Simulation summary

At the HSE06 + SOC level, hole carriers in Ag1 O8 P2 Sb1 (P3̄, #147) shows a Seebeck coefficient at 300 K and a carrier concentration of 1e+18 cm⁻³ of 668 μV/K, a Seebeck coefficient at 300 K and a carrier concentration of 1e+19 cm⁻³ of 470 μV/K, a Seebeck coefficient at 300 K and a carrier concentration of 1e+20 cm⁻³ of 278 μV/K and a Seebeck coefficient at 300 K and a carrier concentration of 1e+21 cm⁻³ of 125 μV/K.
At the r²SCAN0 level, As3Cl14Br (I4/m) shows a calculated E_g (direct) of 2.593 eV.
According to r²SCAN's bands fitted to HSE06's (with spin-orbit coupling), pyrite-type zinc diselenide (temperature: 900, bands: hse06, carriers: electrons, doping: 19) has an E_g used (HSE06+SOC) of 1.64 eV.
At the r²SCAN with HSE06 band edges level, a P_Si center in Cu2 S2 Se1 Si1 (Imm2, #44) shows a PL FWHM (300 K, electron capture, initial charge +1) of 0.31 eV.
According to DFT-PBEsol, Cu2 Ge1 S3 Te1 Zn1 (P1, #1) (at 6 GPa) has a V/N of 18.8 A^3/atom.
At the DFT (r2SCAN) level, recoil-free γ-ray resonance absorption by tin-119 in N3 Sn1 Zr4 (P6₃/mmc, #194) shows a δ_IS (Sn, rel. to CaSnO₃ or SnO₂) of 2.06 mm/s, a Sn Mössbauer ΔE_Q of 2.30 mm/s, a V_zz(Sn) of -27.8 ×10²¹ V/m² and an EFG asymmetry parameter η at the Sn site of 0.00.
According to SG4, Be2 Mg1 S2 Se1 (Cc, #9) (-1.2% uniaxial strain along [001]) has a calculated E_g (direct) of 2.736 eV.
At the r²SCAN+rVV10 level, Fr2 P2 Pt1 (Cmcm, #63) shows a smallest phosphorus–phosphorus separation d_min of 2.18 Å, a closest Pt–P contact distance of 2.40 Å, a closest Fr–Pt contact distance of 3.56 Å and a closest Fr–P contact distance of 3.59 Å.
At the WC level, the (110) surface of MnFe2F8 (I-42m) (10.0 Å film) (remark: not the ground state) shows a conduction band minimum below the vacuum level of 6.81 eV.
At the r²SCAN with HSE06 band edges level, a Mg_Na center in As1 Cd2 Na3 O6 (C2/m, #12) (site 4g at 0 0.34 0) shows an unpaired-spin count for q = +1 of 0.00, an unpaired-spin count for q = 0 of 1 and an unpaired-spin count for q = -1 of 0.00.
According to r²SCAN+rVV10, amorphous Hf62Si38 oxynitride with 50% N (remark: a learned potential made the glass) has a density of 7.36 g/cm3.
According to DFT (r2SCAN), As1 Cd2 Ge2 P3 (C2, #5) (at 300 K) has a cubic anharmonic force as a percentage of the harmonic force at classical thermal displacements of 18, a % of heat-carrying phonon scattering from 4ph processes of 11 and a percentage of lattice thermal conductivity from wave-like tunnelling of 1.
At the DD-r²SCANH level, C3H12GaN (R3m) (at 6 GPa) shows a calculated energy band gap of 8.28 eV.
According to DFT (r2SCAN), Au1 Rh1 Sc1 (P6₃/mmc, #194) has an average Sc Bader charge of 1.63 e, an average Rh Bader charge of -0.88 e and an average Au Bader charge of -0.75 e.
According to DFT-PBEsol, Au1 Cu1 O1 (P2₁/m, #11) (+1% biaxial strain in the (100) plane, other dimensions held) has a mean in-plane stress σ_∥ (positive = tensile) of 2.331 GPa.
According to SOGGA11, Al4 In1 N2 Sb3 (R3m, #160) has a V/N of 21.8 A^3/atom.
At the rev-vdW-DF2 level, Mg2RuIn (P63/mmc) shows an electronic density of states near the Fermi level (within about 0.2 eV) of 0.540 states/eV per atom.
According to DFT (r2SCAN), calcium metagermanate perovskite (Pnma, #62) has a mean force-constant self-term for Ca of 143 N/m, a mean force-constant self-term for Ge of 389 N/m and a mean force-constant self-term for O of 215 N/m.
According to PET-OMAD-S (machine-learned potential), ordered GaAs₀.₈Sb₀.₂ (R3m, #160) (at 1.5 GPa) has a V/N of 23.3 A^3/atom.
At the r²SCAN+U level, KPbCrF6 (P-31c) shows a m*_DOS (electrons) of 2.3 m_e, an effective conduction band density of states (300 K) of 8.8e+19 cm^-3, an energy difference from the first conduction band to the next with the same spin of 0.15 eV, a ΔE from CBM to opposite-spin CBM of 0.13 eV, an effective mass of holes of 5.3 m_e and a m_dh* of 4.1 m_e.
At the DFT (r2SCAN) level, a dilute solid solution of phosphorus in Cu1 Nb4 Si1 (P4/mcc, #124) (remark: it replaces Cu; with a chemical potential of -0.03 eV for the replaced atom) shows a solution energy relative to the elemental solute of -3.50 eV.
According to DFT (r2SCAN), Bi1 O2 Pa1 Sr1 (I4mm, #107) has a splitting of the top two valence bands of 0.00 eV.
According to r²SCAN+rVV10, As4 Ba1 Ge4 Sr1 (P2/m, #10) has a minimum optical phonon frequency ω_min at the Γ point (imaginary modes negative) of 60.26 cm^-1.
At the PBEsol + SOC level, Re2 Zr1 (P6₃/mmc, #194) shows an electrical resistivity at 300 K of 92.0 μΩ-cm.